First-principles data

crystal, symmetry, method, energy above the hull (EAH) [meV atom⁻¹], energy of cohesion [eV atom⁻¹], mass per unit volume [g/cc], formation enthalpy with spin-orbit coupling [eV atom⁻¹]
MgTa₂N₄, Cmcm, r2SCAN, 89, 6.46, 9.45, -1.202
Rb₂HfAs₂S₆, P3̄, r²SCAN+rVV10, 0.0, 4.08, 3.93, -1.083
UHI2, R3m, r²SCAN+rVV10, 0.0, 3.85, 7.22, -1.002
Cs₂RbNpF₈, I4̄m2, r2SCAN, 0.0, 4.50, 4.86, -3.394